{"formula": "monoclinic tungsten chromium oxide W₃CrO₁₂", "sg": "Cm", "case": "+2% (001) biaxial strain", "xc": "MACE-MPA-0 (machine-learned potential)", "cell volume per atom [Å^3/atom]": 15}
{"formula": "Ra2PbSbO6", "sg": "Fm-3m", "xc": "r2SCAN", "cell volume per atom [Å^3/atom]": 16}
{"formula": "RbCu3S2", "sg": "C2/m", "xc": "r2SCAN0", "cell volume per atom [Å^3/atom]": 19}
{"formula": "orthorhombic SrYON", "sg": "Pbcm", "xc": "r2SCAN", "cell volume per atom [Å^3/atom]": 19}
{"formula": "SrZr(PO4)2", "sg": "P-1", "xc": "r2SCAN", "cell volume per atom [Å^3/atom]": 13}
{"formula": "monoclinic RbSr₂SbCl₈", "sg": "P2/m", "xc": "r2SCAN+rVV10", "cell volume per atom [Å^3/atom]": 32}
{"formula": "PtIr2Te6", "sg": "C2/m", "xc": "r2SCAN+rVV10", "cell volume per atom [Å^3/atom]": 25}
{"formula": "tetragonal intermetallic MnCo₂Ga₄", "sg": "P4/mmm", "xc": "PET-OMat-S (machine-learned potential)", "cell volume per atom [Å^3/atom]": 14}